Compound	Symmetry	Method	Result
tetragonal Al3 Rh1 Ru4 Ti2	P4mm, No. 99	PBEsol	unit-cell volume (Z = 1) 136.4 Å³; volume per atom 13.64 Å³
A15 Nb3Al	Pm-3n	PBEsol	cell volume 136.0 Å³; number of atoms in the cell 8
Zn2Si5O12	P2	r2SCAN	conventional cell volume 254.4 Å³; number of atoms in the cell 19
orthorhombic Ga2 In3 N5	Imm2, No. 44	PBEsol	unit cell volume 274.3 Å³; number of formula units Z 2
ZrTiN2	P-6	optB86b-vdW	unit-cell volume 141.2 Å³; number of formula units Z 3
tetragonal Cd1 Co4 Pt5	P4/mmm, No. 123	r2SCAN	conventional cell volume (Z = 1) 140.7 Å³
tetragonal Al1 Ge2 Hf2	P4/mbm, No. 127	PBE	unit cell volume (Z = 2) 181.7 Å³
tetragonal Cu6 Pd1 Rh1	P4/mmm, No. 123	r2SCAN	unit cell volume (8 atoms) 98.16 Å³; volume per atom 12.27 Å³
LaAlGa2O6	R3	AM05	volume of the unit cell (hexagonal axes, 30 atoms) 324.3 Å³; volume per atom 10.81 Å³
CrB-type NiB	-	vdW-DF3-opt2	unit cell volume 64.00 Å³; number of formula units Z 4
scheelite-type CaSeO4	-	PBEsol	unit cell volume (Z = 4) 296.0 Å³
monoclinic Ni1 Pd1 Sr2 Te4	C2/m, No. 12	r2SCAN	unit cell volume (16 atoms) 492.7 Å³